First-principles data

CaZnAgGa (space group F4̄3m, no. 216) by r²SCAN => N(E) within ~0.2 eV of EF 0.380 states/eV per atom, ⟨vF⟩ 7.969 10⁵ m/s, Drude ħω_p (rms average over x, y and z) 5.786 eV, (ρλ)_avg over directions 12.74 10⁻¹⁶ Ω m²
Na₃NbBr₇ (space group Cm, no. 8) by r2SCAN+rVV10 => density of states effective mass for electrons 5.4 mₑ, conduction band effective density of states Nc at 300 K 3.1e+20 cm^-3, gap to the next-higher conduction band in the same spin channel 0.04 eV, hole mass 5.8 mₑ, hole DOS effective mass 4.5 mₑ, effective density of states in the valence band at 300 K 2.4e+20 cm^-3
CoZn6 (space group Cmmm) by r²SCAN => maximum spin moment within an atomic sphere 1.17 Bohr magnetons
ScAl₃(100)/Bi₂OS₂(001) junction by r2SCAN+rVV10 => minimum distance across the interface d_min 2.61 Å
La₂Au₄Ga₃Sb (space group P4̄m2, no. 115) by r²SCAN => perceptual lightness L* 79, a* coordinate in CIELAB color space -2, CIELAB b* 4, C* 4
LiCdBiF₆ (space group P3, no. 143) by SevenNet-0 (machine-learned potential) => volume 12.5 Å^3/atom
Zr₄CoBi₂ (space group I4/mcm, no. 140) by r²SCAN => absorption cross section per unit volume of a small sphere in water from 400 to 700 nm 13 μm²/μm³, absorption cross section per unit volume of a small sphere in water from 700 to 1350 nm 4.6 μm²/μm³
CdF₂ (space group P4₂/mnm, no. 136) by r2SCAN0 => optical dielectric constant 2.23, lowest optical phonon frequency at Γ 30 1/cm, highest zone-centre vibrational frequency including the LO shift 477 1/cm [lab value: CdF2 (fluorite, Fm-3m): electronic permittivity = 2.4 (80 K)]